| Formula | Space group | Method | Result |
|---|---|---|---|
| HfPdAl | Pnma | r2SCAN meta-GGA | interband ε2 (3 eV) 9.1; interband ε2 (5 eV) 9.3 |
| Tl2CaUTe4 | P2/m | r2SCAN+rVV10 | energy above hull 15 meV/atom; cohesive energy 3.86 eV/atom; density 7.12 g/cm³; formation energy with spin-orbit coupling -0.956 eV/atom |